According to PBEsol+DMFT, W₂Pt₄Ni₃ (C2/m, no. 12) has an electronic specific heat coefficient of 11.277 mJ/(mol K²). According to PBEsol+DMFT, Co₅PdAl₆ (Cmmm, no. 65) (+0.5% [010] uniaxial strain) has an electronic specific heat coefficient of 31.92 mJ/(mol K²). According to PBEsol+DMFT, NbFe₄Au (F4̄3m, no. 216) (constrained to the ZrFe₄Au lattice) has an electronic specific heat coefficient of 183.84 mJ/(mol K²). According to PBEsol+DMFT, Ru2Co3Ni2 (R3m) (remark: not the ground state) has an electronic specific heat coefficient of 61.593 mJ/(mol K²). According to PBEsol+DMFT, Ti3TaCd2C2 (P3m1) has an electronic specific heat coefficient of 15.816 mJ/(mol K²). According to PBEsol+DMFT, W₂Co₃Ni₃ (R32, no. 155) has an electronic specific heat coefficient of 17.904 mJ/(mol K²). According to PBEsol+DMFT, L12 TiCo₃ has an electronic specific heat coefficient of 22.500 mJ/(mol K²). According to PBEsol+DMFT, Na₂VS₂F (C2/m, no. 12) (P = 8 GPa) has an electronic specific heat coefficient of 5.718 mJ/(mol K²). At the PBEsol+DMFT level, manganese aluminium boride MAB phase (Mn2AlB2) (uniaxial [001] strain of +2%, laterally clamped) shows an electronic specific heat coefficient of 25.675 mJ/(mol K²). At the PBEsol+DMFT level, a (001)-cut slab of RuFeIr₃ (around 10 Å in thickness, indices relative to the ordered structure's axes, outermost Ir exchanged for Pd) shows an electronic specific heat coefficient of 25.815 mJ/(mol K²). According to PBEsol+DMFT, a (001) film of ZrTaSi (about 7 Å thick (on the ordered crystal's own axes), with Nb for the outermost Zr) has an electronic specific heat coefficient of 4.695 mJ/(mol K²). According to PBEsol+DMFT, ZrMoSi (I4/mmm) has an electronic specific heat coefficient of 3.807 mJ/(mol K²). At the PBEsol+DMFT level, Ni₂Au₂In₅Bi (P3m1, no. 156) shows an electronic specific heat coefficient of 13.05 mJ/(mol K²). According to PBEsol+DMFT, MoVTe₄ (P6̄m2, no. 187) (uniaxial [11̄00] strain of -4.5%, laterally clamped) has an electronic specific heat coefficient of 18.870 mJ/(mol K²). At the PBEsol+DMFT level, C11b niobium disilicide (NbSi2) (I4/mmm, no. 139) (shear strain of +6.75% between the [100] and [001] directions) shows an electronic specific heat coefficient of 2.346 mJ/(mol K²). Experiment gives unstrained NbSi2 (P6222) a Sommerfeld coefficient of 3.45 mJ/(mol K²) (low-temperature specific heat). According to PBEsol+DMFT, Pt3Co4Ni (Pm) has an electronic specific heat coefficient of 149.44 mJ/(mol K²). According to PBEsol+DMFT, a (001)-cut slab of ScTiSi (around 7 Å in thickness, indices relative to the ordered structure's axes, outermost Sc exchanged for Y) has an electronic specific heat coefficient of 7.002 mJ/(mol K²). At the PBEsol+DMFT level, RhIn₂ (Fm3̄m, no. 225) shows an electronic specific heat coefficient of 3.747 mJ/(mol K²). According to PBEsol+DMFT, Pt3Ni (P4/mmm) (+1.6% uniaxial strain along [001], other dimensions held) has an electronic specific heat coefficient of 22.312 mJ/(mol K²). At the PBEsol+DMFT level, a (101)-cut slab of Cu₂Al₅ (thickness ~8 Å, Ni replacing the outermost Cu atoms) shows an electronic specific heat coefficient of 7.035 mJ/(mol K²). At the PBEsol+DMFT level, TiS (P-6m2) shows an electronic specific heat coefficient of 0.868 mJ/(mol K²). According to PBEsol+DMFT, HfVCr₂N₂ (Amm2, no. 38) has an electronic specific heat coefficient of 27.102 mJ/(mol K²). At the PBEsol+DMFT level, CaF2-type nickel disilicide (NiSi2) shows an electronic specific heat coefficient of 2.085 mJ/(mol K²). According to PBEsol+DMFT, TaPt₂Pd (Pmmn, no. 59) has an electronic specific heat coefficient of 3.756 mJ/(mol K²).